Sn5PbS2Se4 (C2/m) by GGA-PBEsol -> cell volume (Z = 2) 617.2 Å³
rock-salt cesium fluoride (Fm-3m) by PET-MAD (a learned potential that was trained on r2SCAN), at its own relaxed structure and not DFT's -> cell volume 217.9 Å³, number of formula units Z 4